{"compound": "NaMgI3", "space_group": "C2/m", "method": "r2SCAN", "cell volume [Å³]": 712.4, "number of formula units Z": 4}